With r²SCAN, we obtain for tetragonal CoPd3Zn4 (space group P4/mmm, tetragonal) a resistivity times mean free path along worst axis of 27.0 ×10⁻¹⁶ Ω m². With r²SCAN+rVV10, we obtain for monoclinic Ba2LaS3 (space group C2/m, monoclinic) a resistivity times mean free path along worst axis of 32.5 ×10⁻¹⁶ Ω m². With r²SCAN, we obtain for rhombohedral MgAg5 (space group R32, rhombohedral) a resistivity times mean free path along worst axis of 10.5 ×10⁻¹⁶ Ω m². With r²SCAN, we obtain for TiCuAs2 (space group P4/nmm) a resistivity times mean free path along worst axis of 39.1 ×10⁻¹⁶ Ω m². With r²SCAN, we obtain for rhombohedral CaMg2Pd4Sn (space group R-3m, rhombohedral) a resistivity times mean free path along worst axis of 17.4 ×10⁻¹⁶ Ω m². Calculations on orthorhombic Pd3SnTe (space group Pmc21, orthorhombic) with r²SCAN yield a resistivity times mean free path along worst axis of 27.7 ×10⁻¹⁶ Ω m². Calculations on orthorhombic W2Ir5Pt (space group Amm2, orthorhombic) with r²SCAN yield a resistivity times mean free path along worst axis of 13.9 ×10⁻¹⁶ Ω m². Calculations on tetragonal KAu3In4 (space group P4/mmm, tetragonal) with r²SCAN yield a resistivity times mean free path along worst axis of 23.6 ×10⁻¹⁶ Ω m².